Within Boltzmann equation in PET-MAD, on a structure that the potential relaxed and DFT didn't, IrVO4 in Imma (temperature: 300, grain: 50) is found to have an average lattice thermal conductivity at room temperature for a grain size of 50 nm (BTE, machine-learning potential) of 3.17 W/m·K.